DFT results

| Crystal | Space group | Theory | States at the Fermi level [per eV per atom] |
|---|---|---|---|
| MnPt6Ag | P4/mmm | DFT-r2SCAN | 0.81 |
| Zr6CBi | R-3 | DFT-r2SCAN | 0.42 |
| CaRu2Sn2B | P4/mmm | DFT-r2SCAN | 0.32 |
| La8PdAl2 | C2/m | DFT-r2SCAN | 0.84 |
| BaPd4Ga6 | P-6m2 | DFT-r2SCAN | 0.31 |
| Mg3Rh4Si | I4/mmm | DFT-r2SCAN | 0.31 |
| Sc2Mg2Ti | I4/mmm | DFT-r2SCAN | 0.47 |
| Sc4Rh3Ga | P4/mmm | DFT-r2SCAN | 0.34 |
| Ce2Ir5B4 | Fmmm | DFT-r2SCAN | 0.51 |
| Nb3Co2Si | Fd-3m | DFT-r2SCAN | 0.75 |
| Sc5Si2Bi2 | Cmce | DFT-r2SCAN | 0.57 |
| Ca3NiGe3 | C2/m | DFT-r2SCAN | 0.35 |
| NbWMo2 | P4/mmm | DFT-r2SCAN | 0.46 |
| Sr2SnN | Cmcm | r²SCAN+rVV10 | 0.24 |
| BaCrCoP2 | I-4m2 | DFT-r2SCAN | 0.40 |
| Ti2Ni5Pt | Pbam | DFT-r2SCAN | 0.18 |